First-principles data

| crystal | symmetry | system | theory | remark | result |
|---|---|---|---|---|---|
| tetragonal LiHgInF6 | P42nm | - | r2SCAN | - | mean Bader atomic volume of lithium 3.2 Å³; mean Bader atomic volume of mercury 18.1 Å³; mean Bader atomic volume of indium 11.3 Å³; mean Bader atomic volume of fluorine 15.1 Å³ |
| Sc4CoIr2Zn | R-3m | - | r²SCAN + spin-orbit coupling | - | orbital moment of Ir for c-axis magnetisation 0.024 Bohr magnetons; local orbital moment on Ir for spin quantisation along the a axis 0.025 Bohr magnetons |
| tetragonal ScCu2Sn2 | I4/mmm | - | r2SCAN | - | average interband contribution to Im(ε) in the 800–2500 nm range 34 |
| triclinic CuNpF6 | P-1 | - | r²SCAN+U | - | mean Bader atomic volume of copper 8.8 Å³; mean Bader atomic volume of neptunium 16.8 Å³; mean Bader atomic volume of fluorine 15.5 Å³ |
| wurtzite-derived CdGeN2 | - | - | r2SCAN | - | elastic constant C44 76.8 GPa; elastic constant C55 57.9 GPa; elastic constant C66 83.9 GPa |
| SrAu4Sn6 | I-42m | - | r2SCAN | - | cell volume per atom 26.0 Å3/atom |
| monoclinic Cu2CdGeSe2S2 | C2 | - | r2SCAN | - | formation energy -0.47 eV atom⁻¹ |
| orthorhombic Hf2Zr4RuSn2 | Amm2 | - | PBEsol | - | elastic-constant Debye temperature TD 279.8 K |
| α-P3N5 | C2/c | - | HSE06 | - | optical dielectric constant 3.66; n 1.91; optical birefringence 0.117; sub-bandgap reflectance 0.098; electronic polarizability 11.1 Å³ per formula unit |
| trigonal In6N3PAs2 | P3m1 | P3m1 chemical order, 8% hetero-pairs | r2SCAN | - | density ρ 5.983 g/cm^3; mean nearest-neighbour (NN) spacing 2.305 Å; lattice parameter a 3.886 Å; lattice parameter c 38.70 Å |
| tetragonal Ca2Ag2In | P4/mbm | - | r2SCAN | - | elastic constant C11 61.9 GPa; elastic constant C12 39.8 GPa; elastic constant C13 39.4 GPa; elastic constant C33 50.3 GPa; elastic constant C44 25.9 GPa; elastic constant C66 23.6 GPa |
| hexagonal LaCu2(10-10)/orthorhombic Zn2SnO4(010) [spinel (110)] Schottky contact | - | - | r²SCAN+rVV10 with HSE06 band edges | this method failed a lab check: a barrier's change between two metals on one substrate | n-SBH -0.18 eV; p-SBH 3.00 eV |
| tetragonal La5Co2Ag | I4/mcm | - | r2SCAN | - | mean Bader atomic volume of lanthanum 27.3 Å³; mean Bader atomic volume of cobalt 24.3 Å³; mean Bader atomic volume of silver 34.7 Å³ |
| tetragonal ScV4Mn5 | P4/mmm | - | r²SCAN + spin-orbit coupling | - | spin-only magnetisation 0.38 T |
| monoclinic Ag2Al2SeS3 | C2 | - | PBEsol | - | minimum optical phonon frequency ω_min at the Γ point (imaginary modes negative) 26.61 1/cm |
| rhombohedral Ba4N2HI | R-3m | +1.5% [0001] uniaxial strain | PBEsol | - | calculated smallest valence-to-conduction band gap at the same k-point 1.124 eV |
| orthorhombic Mg2NiO3 | Immm | - | PBEsol+U | - | optical dielectric constant 3.97; vibrational part of the static dielectric constant 6.79; n 1.99; optical birefringence 0.078; sub-bandgap reflectance 0.110; electronic polarizability 6.59 Å³ per formula unit |
| trigonal LaScZn2Al2 | P-3m1 | - | r2SCAN | - | bulk modulus B0 74 GPa |
| monoclinic Ca2Cu3Zn2 | C2/m | - | r2SCAN | - | ε2 at 0.5 eV excluding the intraband (Drude) term 70; ε2 at 0.75 eV excluding the intraband (Drude) term 49; ε2 at 1 eV excluding the intraband (Drude) term 35; ε2 at 1.25 eV excluding the intraband (Drude) term 20; ε2 at 1.5 eV excluding the intraband (Drude) term 11; ε2 at 2 eV excluding the intraband (Drude) term 6.7 |
| trigonal Cs6Te2SeS | P3 | - | PBEsol | - | C13 9.93 GPa; C33 19.22 GPa; C44 8.35 GPa; Poisson's ratio from the Hill-averaged bulk and shear moduli 0.297; polycrystalline longitudinal elastic wave velocity vl 2.273 km/s; shear sound speed (polycrystalline) 1.221 km/s |
| monoclinic AgAuCl4 | C2/c | substitutional Li on the Ag site (Li_Ag) | r²SCAN+rVV10 with HSE06 band edges | - | zero-phonon line (ZPL) for electron capture at q = +1 1.55 eV; reorganization energy for electron capture by the q = +1 defect 0.40 eV; average phonon energy for electron capture in charge state +1 21 meV; lower limit of the Huang-Rhys parameter for electron capture at q = +1 18.8; classical electron capture barrier for charge state +1 0.83 eV; PL band maximum ħω_max for radiative capture of a CBM electron in charge state +1 1.15 eV |
| tetragonal ThPd2Si2 | I4/mmm | - | r2SCAN | - | Tc (μ* = 0.10) 0.64 K; Tc (μ* = 0.16) 0.00 K |
| tetragonal Ca2Rh4ZnSb3 | P-4m2 | - | r2SCAN | - | formation energy -0.74 eV atom⁻¹ |
| trigonal Cr2SbTe6 | P-31m | (11-20) surface, 14.0 Å slab | HSE06 | not the ground state; doubtful: it includes the strain energy of another functional's geometry | surface energy σ 0.44 J m-2 |
| A-type Y2O3 | P-3m1 | interstitial Li (Li_i), under the most favorable growth conditions for the defect | r²SCAN with HSE06 band edges | further charges may be stable | defect formation energy of the +1 charge state for EF at the valence band edge -2.75 eV |
| Ag2SnSiS4 | Pmn21 | - | r2SCAN | - | elastic constant C11 120 GPa; elastic constant C12 31.2 GPa; elastic constant C13 33.7 GPa; elastic constant C22 60.9 GPa; elastic constant C23 22.5 GPa; elastic constant C33 72.9 GPa |
| P213 PtAl(100) on P-6m2 WC(11-20) | - | - | r²SCAN+rVV10 | - | separation work 3.11 J m-2; closest atomic contact across the interface 2.03 Å; contact potential difference Φ(PtAl) − Φ(WC) -0.304 eV |
| orthorhombic NaEuAsS4 | Ama2 | - | r2SCAN | - | magnetic moment per atom 0.00 μB/atom |
| tetragonal Ca2Pd3AuSn4 | P-4m2 | - | r2SCAN | - | Ca-site Vzz 0.63 ×10²¹ V/m²; Ca-site field-gradient asymmetry parameter 0.31; abs(CQ) for Ca 0.618 MHz; highest NQR transition frequency for Ca 0.131 MHz |
| cubic NaAg3HfSe4 | P-43m | calculated at 300 K | r²SCAN+rVV10 | - | median free path ℓ of the phonons that carry heat 7.2 nm; thermal-conductivity-weighted median phonon group velocity 1.1 km/s; κ-weighted median phonon relaxation time 6.6 ps |
| monoclinic Ba5Si8O21 | Cc | - | r2SCAN | - | shear modulus 33 GPa; modulus of elasticity 84 GPa |
| rhombohedral Ga2B2P3Sb | R3m | - | r2SCAN | - | harmonic mean of the directional hole effective masses 0.234 m0 |